Computed values

* hexagonal LaRh2 (P63/mmc): r²SCAN+SOC density of states within about 0.4 eV of the Fermi energy 0.690 states/eV per atom
* tetragonal NbPd2Zn3 (P4/mmm): DFT-r2SCAN bulk modulus B0 159 GPa